At the r²SCAN+DMFT at 600 K with a fixed double counting, paramagnetic level, Gd2Fe2CP2 (C2/m) shows a DMFT bandgap Eg in the PM phase of 0.0 eV, a ratio of the DMFT effective mass to the band mass of 1.22, a linear specific-heat coefficient γ (DMFT, per f.u.) of 15.5 mJ/(mol K²), a largest instantaneous local magnetic moment along one axis from DMFT of 1.72 Bohr magnetons and a largest persistent on-site moment along one axis in the paramagnetic DMFT solution of 0.20 Bohr magnetons. According to PBEsol+DMFT at 600 K with a fixed double counting, paramagnetic, VNiB (Cmcm) (double counting: fixed, bands: pbesol, kelvin: 600) has a DMFT bandgap Eg in the PM phase of 0.0 eV, a ratio of the DMFT effective mass to the band mass of 1.34, a linear specific-heat coefficient γ (DMFT, per f.u.) of 6.3 mJ/(mol K²), a largest persistent on-site moment along one axis in the paramagnetic DMFT solution of 0.12 Bohr magnetons and a largest instantaneous local magnetic moment along one axis from DMFT of 1.81 Bohr magnetons. According to r²SCAN+DMFT at 600 K with no U on the anions, paramagnetic, Y3NiAlS7 (P63) (double counting: following, bands: r2scan, kelvin: 600) has a DMFT bandgap Eg in the PM phase of 1.71 eV, a largest persistent on-site moment along one axis in the paramagnetic DMFT solution of 1.64 Bohr magnetons and a largest instantaneous local magnetic moment along one axis from DMFT of 1.75 Bohr magnetons. According to r²SCAN+DMFT at 600 K with a fixed double counting, paramagnetic, Ta7MnC8 (Fm-3m) (double counting: fixed, bands: r2scan, kelvin: 600) has a DMFT bandgap Eg in the PM phase of 0.0 eV, a ratio of the DMFT effective mass to the band mass of 1.11, a linear specific-heat coefficient γ (DMFT, per f.u.) of 12.0 mJ/(mol K²), a long-lived local magnetic moment (DMFT) of 0.29 Bohr magnetons and an equal-time local moment from DMFT of 1.79 Bohr magnetons. At the PBEsol+DMFT at 600 K with a fixed double counting, paramagnetic level, TiMo7 (Im-3m) shows a DMFT bandgap Eg in the PM phase of 0.0 eV, a ratio of the DMFT effective mass to the band mass of 1.09, a linear specific-heat coefficient γ (DMFT, per f.u.) of 9.5 mJ/(mol K²), an equal-time local moment from DMFT of 1.751 Bohr magnetons and a long-lived local magnetic moment (DMFT) of 0.08 Bohr magnetons. According to r²SCAN+DMFT at 600 K with a fixed double counting, paramagnetic, Zr2Mn3Ga (P63/mmc) (double counting: fixed, bands: r2scan, kelvin: 600) has a DMFT bandgap Eg in the PM phase of 0.0 eV, a ratio of the DMFT effective mass to the band mass of 1.36, a linear specific-heat coefficient γ (DMFT, per f.u.) of 12.4 mJ/(mol K²), a largest persistent on-site moment along one axis in the paramagnetic DMFT solution of 0.33 Bohr magnetons and a largest instantaneous local magnetic moment along one axis from DMFT of 1.99 Bohr magnetons. At the PBEsol+DMFT at 600 K with a fixed double counting, paramagnetic level, Sc6Ni2Pd (Immm) shows a DMFT bandgap Eg in the PM phase of 0.0 eV, a ratio of the DMFT effective mass to the band mass of 1.02, a linear specific-heat coefficient γ (DMFT, per f.u.) of 19.6 mJ/(mol K²), a largest instantaneous local magnetic moment along one axis from DMFT of 1.00 Bohr magnetons and a largest persistent on-site moment along one axis in the paramagnetic DMFT solution of 0.04 Bohr magnetons. At the r²SCAN+DMFT at 600 K with a fixed double counting, paramagnetic level, TiMn2GaC2 (P63/mmc) (double counting: fixed, bands: r2scan, kelvin: 600) shows a DMFT bandgap Eg in the PM phase of 0.0 eV, a largest persistent on-site moment along one axis in the paramagnetic DMFT solution of 1.00 Bohr magnetons and a largest instantaneous local magnetic moment along one axis from DMFT of 2.13 Bohr magnetons.